Computed values

At the DFT-PBEsol level, HfMoN2 [C2/m, monoclinic] shows a unit cell volume of 167.8 Å³ and a number of formula units Z of 4.
According to DFT-r2SCAN, niggliite (PtSn) has a conventional cell volume (Z = 2) of 81.34 Å³ and a volume per atom of 20.34 Å³.
At the DFT-r2SCAN level, Sc4Ni3Ga16 [P4/mmm] shows a conventional cell volume of 368.7 Å³ and a number of formula units Z of 1.
At the PBE+D3(BJ) level, AgAuClI [Pmm2] shows a cell volume (4 atoms) of 102.2 Å³ and a volume per atom of 25.55 Å³.
According to DFT-PBEsol, BaPb2O3 [Imma, orthorhombic] has a volume of the conventional unit cell (24 atoms) of 543.7 Å³ and a volume per atom of 22.65 Å³.
According to GAM, CdInPSe [R3m, rhombohedral] has a conventional cell volume (hexagonal axes, Z = 3) of 343.9 Å³ and a volume per atom of 28.66 Å³.
At the PBEsol+D3 level, P [Cmce] shows a unit cell volume of 136.1 Å³ and a number of atoms in the cell of 8.
According to PET-OMat-S+D3(BJ) (machine-learned potential), WSeTe [Pm, monoclinic] has a unit cell volume (Z = 4) of 270.1 Å³ and a volume per atom of 22.51 Å³.
At the rev-vdW-DF2 level, PbLa2I2 [R-3m] shows a cell volume V (hexagonal axes, 15 atoms) of 601.2 Å³.
According to PET-OMAD-S (machine-learned potential), Sc3RuRh2 [P-3m1, trigonal] has a volume of the conventional unit cell (Z = 1) of 96.00 Å³ and a volume per atom of 16.00 Å³.
At the PET-OMAD-S+D3(BJ) (machine-learned potential) level, Ga2SeS [P-3m1, trigonal] shows a volume of the unit cell of 172.4 Å³ and a number of formula units Z of 2.
At the optB88-vdW level, ordered Zr0.5Ti0.5O2 [P2_12_12, orthorhombic] shows a cell volume V (12 atoms) of 139.0 Å³.
According to SOGGA, Ta3Ag2 [Fmmm, orthorhombic] has a unit-cell volume of 340.5 Å³, a number of formula units Z of 4 and a volume per atom of 17.03 Å³.
At the DFT (LDA) level, rock-salt NaBr [Fm-3m] shows a volume of the conventional unit cell of 197.0 Å³ and a number of formula units Z of 4.
At the DFT-PBEsol level, B27 TiSi shows a unit-cell volume (Z = 4) of 116.0 Å³.
According to SevenNet-0 (machine-learned potential), Cs2PdTeO6 [P-3m1] has a volume of the unit cell of 205.1 Å³ and a number of formula units Z of 1.